Computed values

Ba4 Ga3 In3 Si2 (Imm2) by vdW-DF2 → cell volume V 819.8 Å³, number of formula units Z 2
Br1 Cl3 Cs1 I2 Rb1 Sn1 (C2) by DFT-r2SCAN → cell volume (Z = 2) 665.4 Å³
Hg1 Ti3 (Pm-3m) by SCAN → cell volume V (4 atoms) 68.57 Å³, volume per atom 17.14 Å³
InGa4YN6 (P3m1) by DFT-PBEsol → cell volume 156.5 Å³, number of formula units Z 1
H₂₂Si₁₂C₄O₂₁ (R3) by r2SCAN+rVV10 → volume of the unit cell (hexagonal axes) 2825 Å³, number of atoms in the cell 177
Cd1 Hg1 S1 Te1 (P3m1) by PET-OMAD-S+D3(BJ) (machine-learned potential) → cell volume 113.9 Å³, number of formula units Z 1
AuGa2 (Fm-3m) by DFT-PBEsol → unit cell volume 227.0 Å³, number of formula units Z 4
Ag2 In1 Mg2 (P4/mbm) by DFT-PBEsol → cell volume V 194.4 Å³, number of atoms in the cell 10, volume per atom 19.44 Å³
corundum vanadium sesquioxide (R-3c) by DFT-PBEsol → volume of the conventional unit cell (hexagonal axes, 30 atoms) 281.9 Å³
Zr8Mo (I4/mmm) by GAM → volume of the unit cell (18 atoms) 406.1 Å³
LaScRu (P4/nmm) by HSE12 → cell volume (6 atoms) 139.7 Å³
F48 In7 K1 Nb8 (R-3) by DFT-r2SCAN → cell volume (hexagonal axes, 192 atoms) 3652 Å³
F6 Mo1 Sb1 (P3) by PET-OMat-S (machine-learned potential) (remark: not the ground state) → volume of the conventional unit cell 444.3 Å³, number of formula units Z 3
PbHg3Te4 (P-43m) by WC → volume of the unit cell 302.2 Å³, number of atoms in the cell 8
Ge2 Ni1 Si1 Sr1 (Fmm2) by DFT-r2SCAN → unit cell volume 366.7 Å³, number of atoms in the cell 20, volume per atom 18.33 Å³
Cd1 Ge1 Li2 Se2 Te2 (Fmm2) by DFT-r2SCAN → volume of the unit cell (32 atoms) 886.3 Å³
Co5 Rh3 (P2/m) by DFT-r2SCAN → unit cell volume 98.65 Å³, number of formula units Z 1
Bi6 S5 Se1 Te3 (Cm) by PET-OMat-S+D3(BJ) (machine-learned potential) → cell volume V (30 atoms) 850.6 Å³, volume per atom 28.35 Å³
Hf4 Si8 Ta3 Ti1 (Pmm2) by PET-OMat-S (machine-learned potential) → unit cell volume (Z = 1) 269.4 Å³
Ga1 In2 N3 (Cm) by PET-MAD-S 1.6+D3(BJ) (machine-learned potential) → conventional cell volume (Z = 4) 334.5 Å³
Cu3 P1 S1 Se3 (Cm) by DFT-r2SCAN → cell volume V (Z = 2) 313.1 Å³
ScInAl2As4 (I4/mmm) by DFT-r2SCAN → unit cell volume (Z = 2) 325.6 Å³
Ge1 Sn1 V1 (P3₂12) by r2SCAN+rVV10 → volume of the unit cell (9 atoms) 152.7 Å³
Ag1 In9 Ni5 (P31m) by DFT-r2SCAN → volume of the conventional unit cell (Z = 1) 274.4 Å³
chalcopyrite AgFeSe₂ by rVV10 → cell volume 391.2 Å³, number of atoms in the cell 16, volume per atom 24.45 Å³
Co1 Hf1 Ru1 Ti1 (P4mm) by TM → cell volume V (Z = 1) 59.07 Å³
C2 Ge1 Sn3 (I-4m2) by PET-OMAD-S (machine-learned potential) → unit-cell volume 234.1 Å³, number of formula units Z 2
Lu1 Pt2 Zn3 (P6/mmm) by DFT-r2SCAN → cell volume 99.72 Å³, number of atoms in the cell 6, volume per atom 16.62 Å³
TaS2 (P63mc) by r2SCAN+D4 → cell volume 119.9 Å³, number of formula units Z 2, volume per atom 19.99 Å³
La5CoAu2 (Pbam) by DFT-PBEsol → unit cell volume (16 atoms) 442.3 Å³
Au1 Pd1 Zr4 (P4/mmm) by HISS → conventional cell volume (6 atoms) 123.5 Å³
Sc5Ge3 (P63/mcm) by HISS → volume of the unit cell (Z = 2) 319.1 Å³